{"compound": "triclinic Na₄P₄O₁₂·4H₂O", "space_group": "P1̄, #2", "method": "r²SCAN", "electron mass (at 18° from [1−10]) [m_e]": 0.58, "electron mass (across that direction) [m_e]": 0.54}
{"compound": "rhombohedral SmCoH₆", "space_group": "R3̄m, #166", "method": "r²SCAN", "electron mass (in the ab plane) [m_e]": 0.66, "electron mass (along c) [m_e]": 0.69}
{"compound": "monoclinic Ta₃SBr₇", "space_group": "Cm, #8", "method": "r2SCAN+rVV10", "electron mass (at 3° from the normal to the ab plane) [m_e]": 1.6, "electron mass (along b) [m_e]": 3.5, "electron mass (at 3° from a) [m_e]": 10}
{"compound": "tetragonal CsScSe₄", "space_group": "P4/nbm, #125", "method": "r2SCAN+rVV10", "electron mass (in the ab plane) [m_e]": 0.46, "electron mass (along c) [m_e]": 4.2}